W2CoPt in I4/mmm
functional: r2SCAN meta-GGA
average atomic basin volume of tungsten from Bader analysis: 14.1 Å3
average atomic basin volume of cobalt from Bader analysis: 11.1 Å3
average atomic basin volume of platinum from Bader analysis: 17.9 Å3

NiSeO4 in Cmcm
functional: r2SCAN+U
average atomic basin volume of nickel from Bader analysis: 8.9 Å3
average atomic basin volume of selenium from Bader analysis: 8.1 Å3
average atomic basin volume of oxygen from Bader analysis: 13.3 Å3

PbCuOsO5 in C2/c
functional: r2SCAN+U
average atomic basin volume of lead from Bader analysis: 21.1 Å3
average atomic basin volume of copper from Bader analysis: 12.4 Å3
average atomic basin volume of osmium from Bader analysis: 9.9 Å3
average atomic basin volume of oxygen from Bader analysis: 13.0 Å3

FrCuVF6 in Imma
functional: r2SCAN+U
average atomic basin volume of francium from Bader analysis: 40.7 Å3
average atomic basin volume of copper from Bader analysis: 8.7 Å3
average atomic basin volume of vanadium from Bader analysis: 7.7 Å3
average atomic basin volume of fluorine from Bader analysis: 14.2 Å3

Sr2RhIr2 in Immm
functional: r2SCAN meta-GGA
average atomic basin volume of strontium from Bader analysis: 18.6 Å3
average atomic basin volume of rhodium from Bader analysis: 24.4 Å3
average atomic basin volume of iridium from Bader analysis: 25.8 Å3

Sc5RuRh4 in P4/mmm
functional: r2SCAN meta-GGA
average atomic basin volume of scandium from Bader analysis: 10.1 Å3
average atomic basin volume of ruthenium from Bader analysis: 22.8 Å3
average atomic basin volume of rhodium from Bader analysis: 22.9 Å3

MoO(PO4) in P-1
functional: r2SCAN+U
average atomic basin volume of molybdenum from Bader analysis: 9.8 Å3
average atomic basin volume of phosphorus from Bader analysis: 2.7 Å3
average atomic basin volume of oxygen from Bader analysis: 15.4 Å3

BaAl2Si2O8 in P-3
functional: r2SCAN meta-GGA
average atomic basin volume of barium from Bader analysis: 25.6 Å3
average atomic basin volume of aluminum from Bader analysis: 3.5 Å3
average atomic basin volume of silicon from Bader analysis: 2.8 Å3
average atomic basin volume of oxygen from Bader analysis: 18.0 Å3

ZrIrCuSn in F-43m
functional: r2SCAN meta-GGA
average atomic basin volume of zirconium from Bader analysis: 13.2 Å3
average atomic basin volume of iridium from Bader analysis: 23.0 Å3
average atomic basin volume of copper from Bader analysis: 13.5 Å3
average atomic basin volume of tin from Bader analysis: 18.0 Å3

Ti5AuSn3 in Ima2
functional: r2SCAN meta-GGA
average atomic basin volume of titanium from Bader analysis: 12.4 Å3
average atomic basin volume of gold from Bader analysis: 22.5 Å3
average atomic basin volume of tin from Bader analysis: 27.6 Å3

Ta13Sn3 in Amm2
functional: r2SCAN meta-GGA
average atomic basin volume of tantalum from Bader analysis: 18.0 Å3
average atomic basin volume of tin from Bader analysis: 21.8 Å3

Ta14Ni in P42/mnm
functional: r2SCAN meta-GGA
average atomic basin volume of tantalum from Bader analysis: 18.0 Å3
average atomic basin volume of nickel from Bader analysis: 16.0 Å3

Sc2Hf2Sn2C in I4/mmm
functional: r2SCAN meta-GGA
average atomic basin volume of scandium from Bader analysis: 12.9 Å3
average atomic basin volume of hafnium from Bader analysis: 15.3 Å3
average atomic basin volume of tin from Bader analysis: 38.4 Å3
average atomic basin volume of carbon from Bader analysis: 14.4 Å3

RbNa2ScBr6 in R3
functional: r2SCAN+rVV10
average atomic basin volume of rubidium from Bader analysis: 28.8 Å3
average atomic basin volume of sodium from Bader analysis: 9.7 Å3
average atomic basin volume of scandium from Bader analysis: 10.5 Å3
average atomic basin volume of bromine from Bader analysis: 41.9 Å3

Ac2PH2Cl in P-3m1
functional: r2SCAN meta-GGA
average atomic basin volume of actinium from Bader analysis: 24.5 Å3
average atomic basin volume of phosphorus from Bader analysis: 31.4 Å3
average atomic basin volume of hydrogen from Bader analysis: 10.1 Å3
average atomic basin volume of chlorine from Bader analysis: 27.7 Å3

AuSn in Fddd
functional: r2SCAN meta-GGA
average atomic basin volume of gold from Bader analysis: 24.4 Å3
average atomic basin volume of tin from Bader analysis: 20.5 Å3

LaPd2PtSi in I4mm
functional: r2SCAN meta-GGA
average atomic basin volume of lanthanum from Bader analysis: 20.0 Å3
average atomic basin volume of palladium from Bader analysis: 19.1 Å3
average atomic basin volume of platinum from Bader analysis: 23.5 Å3
average atomic basin volume of silicon from Bader analysis: 11.9 Å3

Mg5PdAu2Sn2 in P4/mbm
functional: r2SCAN meta-GGA
average atomic basin volume of magnesium from Bader analysis: 6.8 Å3
average atomic basin volume of palladium from Bader analysis: 36.9 Å3
average atomic basin volume of gold from Bader analysis: 33.2 Å3
average atomic basin volume of tin from Bader analysis: 32.9 Å3

Ca2Rh3GaGe4 in P-4m2
functional: r2SCAN meta-GGA
average atomic basin volume of calcium from Bader analysis: 13.5 Å3
average atomic basin volume of rhodium from Bader analysis: 21.6 Å3
average atomic basin volume of gallium from Bader analysis: 16.5 Å3
average atomic basin volume of germanium from Bader analysis: 18.4 Å3

Mn2(CO3)3 in P-1
functional: r2SCAN+U
average atomic basin volume of manganese from Bader analysis: 8.1 Å3
average atomic basin volume of carbon from Bader analysis: 3.3 Å3
average atomic basin volume of oxygen from Bader analysis: 14.8 Å3

FeCo2CuN in P4/mmm
functional: r2SCAN meta-GGA
average atomic basin volume of iron from Bader analysis: 10.2 Å3
average atomic basin volume of cobalt from Bader analysis: 10.6 Å3
average atomic basin volume of copper from Bader analysis: 13.0 Å3
average atomic basin volume of nitrogen from Bader analysis: 7.9 Å3

BaO2 in P21/c
functional: r2SCAN meta-GGA
average atomic basin volume of barium from Bader analysis: 24.3 Å3
average atomic basin volume of oxygen from Bader analysis: 14.2 Å3

LiMnCrO4 in Imma
functional: r2SCAN+U
average atomic basin volume of lithium from Bader analysis: 3.1 Å3
average atomic basin volume of manganese from Bader analysis: 6.7 Å3
average atomic basin volume of chromium from Bader analysis: 7.7 Å3
average atomic basin volume of oxygen from Bader analysis: 12.8 Å3

BaLaAu2 in P21/m
functional: r2SCAN meta-GGA
average atomic basin volume of barium from Bader analysis: 28.1 Å3
average atomic basin volume of lanthanum from Bader analysis: 25.1 Å3
average atomic basin volume of gold from Bader analysis: 33.6 Å3

KTl2SbI6 in R3
functional: r2SCAN+rVV10
average atomic basin volume of potassium from Bader analysis: 22.2 Å3
average atomic basin volume of thallium from Bader analysis: 35.3 Å3
average atomic basin volume of antimony from Bader analysis: 23.1 Å3
average atomic basin volume of iodine from Bader analysis: 52.8 Å3

CaLaN in P4/nmm
functional: r2SCAN+rVV10
average atomic basin volume of calcium from Bader analysis: 22.5 Å3
average atomic basin volume of lanthanum from Bader analysis: 33.5 Å3
average atomic basin volume of nitrogen from Bader analysis: 17.9 Å3

BaAg2Te2 in P-3m1
functional: r2SCAN+rVV10
average atomic basin volume of silver from Bader analysis: 24.3 Å3
average atomic basin volume of barium from Bader analysis: 27.9 Å3
average atomic basin volume of tellurium from Bader analysis: 38.7 Å3

Nb2WRh9 in P4/mmm
functional: r2SCAN meta-GGA
average atomic basin volume of niobium from Bader analysis: 12.0 Å3
average atomic basin volume of tungsten from Bader analysis: 13.1 Å3
average atomic basin volume of rhodium from Bader analysis: 15.0 Å3

Cu2Cr3AsS8 in R-3m
functional: r2SCAN meta-GGA
average atomic basin volume of copper from Bader analysis: 13.6 Å3
average atomic basin volume of chromium from Bader analysis: 9.5 Å3
average atomic basin volume of arsenic from Bader analysis: 13.3 Å3
average atomic basin volume of sulfur from Bader analysis: 21.8 Å3

Rb2Li3GaO4 in Ibam
functional: r2SCAN meta-GGA
average atomic basin volume of rubidium from Bader analysis: 23.6 Å3
average atomic basin volume of lithium from Bader analysis: 2.9 Å3
average atomic basin volume of gallium from Bader analysis: 8.9 Å3
average atomic basin volume of oxygen from Bader analysis: 17.6 Å3

LaAg6Ga2 in P4/mmm
functional: r2SCAN meta-GGA
average atomic basin volume of lanthanum from Bader analysis: 23.3 Å3
average atomic basin volume of silver from Bader analysis: 19.0 Å3
average atomic basin volume of gallium from Bader analysis: 18.7 Å3

La(SeH)2Cl in P21/m
functional: r2SCAN meta-GGA
average atomic basin volume of lanthanum from Bader analysis: 21.1 Å3
average atomic basin volume of hydrogen from Bader analysis: 8.7 Å3
average atomic basin volume of selenium from Bader analysis: 30.3 Å3
average atomic basin volume of chlorine from Bader analysis: 28.5 Å3